When monoclinic Fe3Ni3Sb4 (space group Pm) is calculated with r2SCAN+rVV10 (remark: the magnetic order is undecided), the net moment per formula unit is 7.86 μB.
We ran r2SCAN+rVV10 on Pt2VS6 (space group C2/m) (remark: another spin order may be lower) and found that its net moment per formula unit is 1.01 μB.
We ran DFT (r2SCAN) on monoclinic Ba2Sr2Ni3O9 (space group C2) and found that its net moment per formula unit is 0.00 μB.
When orthorhombic RbLi2I2Br (space group Pnma) is calculated with r2SCAN+rVV10, the net moment per formula unit is 0.00 μB.
We ran r2SCAN+rVV10 on trigonal Gd2BiI2 (space group P-3m1) and found that its net moment per formula unit is 0.00 μB.
We ran r2SCAN+rVV10 on orthorhombic Cu3ScO3 (space group Pnna) and found that its net moment per formula unit is 0.00 μB.
We ran PBE0 on cubic RbMnH3 (space group Pm-3m) and found that its net moment per formula unit is 0.00 μB.
When tetragonal FeCoPd2 (space group P4/mmm) is calculated with DFT (r2SCAN), the net moment per formula unit is 5.87 μB.
We ran DFT (r2SCAN) on monoclinic TlAg3Cl2F6 (space group C2/m) and found that its net moment per formula unit is 0.00 μB.
We ran DFT (r2SCAN) on monoclinic Li4BeB2N4 (space group P2) and found that its net moment per formula unit is 0.00 μB.
We ran DFT (LDA) on orthorhombic CoZrH3 (space group Cmcm) (remark: doubtful) and found that its net moment per formula unit is 0.07 μB.
When rhombohedral Bi2ScInO6 (space group R3) is calculated with DFT (r2SCAN), the net moment per formula unit is 0.00 μB.
We ran DFT (r2SCAN) on orthorhombic OsSbAs (space group Pmn2_1) and found that its net moment per formula unit is 0.00 μB.
We ran DFT (r2SCAN) on hexagonal Rb2Ba2SbP (space group P-6m2) and found that its net moment per formula unit is 0.00 μB.
We ran DFT (r2SCAN) on hexagonal CaAuSb (space group P6_3mc) and found that its net moment per formula unit is 0.00 μB.
We ran LDA+U on PrAgAl3 (space group I4mm) (remark: other calculations of this phase find no net moment) and found that its net moment per formula unit is 2.11 μB.